When cubic perovskite CsMgCl3 (space group Pm-3m) is calculated with MS-PBEl (remark: doubtful), the orientationally averaged effective hole mass (harmonic average) is 1.481 m_e.
We ran rMS-RPBEl on magnesium cadmium zinc sulfide (MgCd2ZnS4) (space group Pm) and found that its orientationally averaged effective hole mass (harmonic average) is 0.549 m_e.
We ran rVV10 on Pb2SSe (space group R3m) and found that its orientationally averaged effective hole mass (harmonic average) is 0.436 m_e, its G_H is 13.99 GPa, its Hill-averaged Young's modulus is 37.13 GPa, its elastic stiffness constant C11 is 61.40 GPa and its elastic stiffness constant C12 is 29.96 GPa.
When AuAlGeSe4 (space group I-4) (at the lattice parameters of AuAlSiSe4) is calculated with DFT-LDA, the orientationally averaged effective hole mass (harmonic average) is 0.200 m_e.
We ran DFT (PBEsol) on MgBe3S3Se (space group Pmm2) and found that its orientationally averaged effective hole mass (harmonic average) is 0.586 m_e, its G_H is 40.97 GPa, its Hill-averaged Young's modulus is 105.2 GPa, its Hill-averaged Poisson ratio is 0.283 and its isotropic aggregate V_P is 6.948 km/s.
When CdHgZn2Te4 (space group P-42m) is calculated with r2SCAN meta-GGA, the orientationally averaged effective hole mass (harmonic average) is 0.162 m_e and the max. Γ phonon freq. (computed cell) is 167.4 cm⁻¹.
When sodium tin iodide (Na2SnI4) (space group Cmmm) is calculated with WC (remark: doubtful), the orientationally averaged effective hole mass (harmonic average) is 0.956 m_e.
We ran r2SCAN meta-GGA on vacancy-ordered double perovskite Rb2SeBr6 (P = 8 GPa) and found that its orientationally averaged effective hole mass (harmonic average) is 1.011 m_e.
We ran rev-vdW-DF2 on InGa5Te3Se3 (space group Cm) (+1% biaxial strain in the (001) plane) and found that its orientationally averaged effective hole mass (harmonic average) is 0.294 m_e.
We ran r2SCAN meta-GGA on cesium beryllium chloride (CsBeCl3) (space group C2/m) (remark: doubtful) and found that its orientationally averaged effective hole mass (harmonic average) is 4.468 m_e.
When scandium oxyiodide (space group C2/m) (-3% biaxial (100) strain at constant perpendicular cell length) is calculated with r2SCAN+D3(BJ), the orientationally averaged effective hole mass (harmonic average) is 0.650 m_e and the mean in-plane stress σ_∥ (positive = tensile) is -5.703 GPa.
When La2TiN2Se2 (space group I4/mmm) is calculated with r2SCAN meta-GGA, the orientationally averaged effective hole mass (harmonic average) is 0.310 m_e.
When boron phosphide (space group P63/mmc) (+1.5% equibiaxial strain in (0001)) is calculated with HLE17, the orientationally averaged effective hole mass (harmonic average) is 0.564 m_e.
When Al3GaP2AsSb (space group Pmm2) is calculated with MN15-L (remark: doubtful), the orientationally averaged effective hole mass (harmonic average) is 0.390 m_e.
When SnZn2SeS2 (space group C2/m) is calculated with r2SCAN+rVV10 (remark: doubtful: the gap is so narrow that the bands may be inverted), the orientationally averaged effective hole mass (harmonic average) is 0.571 m_e.
When an atomically thin sheet of indium gallium selenide (InGaSe2) (space group P3m1) (thickness of 3 layers) is calculated with DFT-LDA, the orientationally averaged effective hole mass (harmonic average) is 1.962 m_e.
When Cs4Li4Te3Se (space group I4mm) is calculated with r2SCAN+D3(BJ), the orientationally averaged effective hole mass (harmonic average) is 0.859 m_e.
When cesium mercury lead selenide (Cs2HgPbSe4) (space group I-4) is calculated with r2SCAN meta-GGA, the orientationally averaged effective hole mass (harmonic average) is 0.631 m_e.
When yttrium indium sulfide (YInS2) (space group R-3m) is calculated with r2SCAN meta-GGA, the orientationally averaged effective hole mass (harmonic average) is 0.315 m_e, the G_H is 25.90 GPa, the Hill-averaged Young's modulus is 65.65 GPa, the elastic stiffness constant C11 is 88.02 GPa and the elastic stiffness constant C12 is 24.34 GPa.
We ran DFT (PBEsol) on Hg3Mg5S7Se (space group P3m1) (-1% biaxial strain in the (0001) plane) and found that its orientationally averaged effective hole mass (harmonic average) is 0.368 m_e, its strain-induced change in total energy is 1.434 meV/atom and its mean in-plane stress σ_∥ (positive = tensile) is -0.922 GPa.
When Na2ScSbTe4 (space group P2/m) is calculated with MS0, the orientationally averaged effective hole mass (harmonic average) is 0.280 m_e.
When Cs2Au2TeSe (space group C2/m) (2/2 superlattice) is calculated with mTASK, the orientationally averaged effective hole mass (harmonic average) is 0.986 m_e.
When Rb2ZnO2 (space group I4/mmm) is calculated with DFT (PBEsol), the orientationally averaged effective hole mass (harmonic average) is 2.072 m_e, the G_H is 12.68 GPa, the Hill-averaged Young's modulus is 33.18 GPa, the elastic stiffness constant C11 is 38.25 GPa and the elastic stiffness constant C12 is 17.73 GPa.
When C6H14N2 (space group P21/c) (+2.25% biaxial strain in the (001) plane, other dimensions held) is calculated with rVV10, the orientationally averaged effective hole mass (harmonic average) is 2.301 m_e, the strain-induced change in total energy is 0.614 meV/atom and the mean in-plane stress σ_∥ (positive = tensile) is 0.543 GPa.
We ran BEEF-vdW on BeCd3TeS3 (space group Amm2) and found that its orientationally averaged effective hole mass (harmonic average) is 0.306 m_e and its median of the energy distribution of optical transitions is 5.041 eV.
When titanium dichloride (space group Fmm2) (+1% biaxial (010) strain at constant perpendicular cell length) is calculated with HSE06+D3 (remark: doubtful), the orientationally averaged effective hole mass (harmonic average) is 0.647 m_e.
We ran DFT (PBEsol) on CsNaBi2Ti4O12 (space group Amm2) (-1.5% biaxial strain in the (001) plane, other dimensions held) (remark: doubtful) and found that its orientationally averaged effective hole mass (harmonic average) is 1.454 m_e.
We ran DFT (PBEsol) on K2LiSb (space group R3m) and found that its orientationally averaged effective hole mass (harmonic average) is 0.359 m_e, its G_H is 8.72 GPa, its Hill-averaged Young's modulus is 21.15 GPa, its elastic stiffness constant C11 is 38.04 GPa, its elastic stiffness constant C12 is 11.04 GPa and its elastic stiffness constant C13 is 5.86 GPa.
We ran DFT (PBEsol) on NaAgBaMnV2O8 (space group P3m1) (remark: doubtful) and found that its orientationally averaged effective hole mass (harmonic average) is 4.530 m_e.
When LiH3NCl (space group P21) is calculated with DFT-LDA, the orientationally averaged effective hole mass (harmonic average) is 1.646 m_e.
When CdIn2SiO6 (space group R3) is calculated with HSE06 hybrid DFT (remark: doubtful), the orientationally averaged effective hole mass (harmonic average) is 1.485 m_e.
When Nb2CoIrPb2 (space group P-4m2) is calculated with r2SCAN meta-GGA (remark: doubtful), the orientationally averaged effective hole mass (harmonic average) is 0.439 m_e.